Computed values

| Formula | Space group | Functional | Nearest neighbours (Al–Al) [Å] | Nearest neighbours (Y–Se) [Å] |
|---|---|---|---|---|
| orthorhombic Y$_5$Al$_2$Se$_2$ | No. 64 | r²SCAN | 2.68 | 3.00 |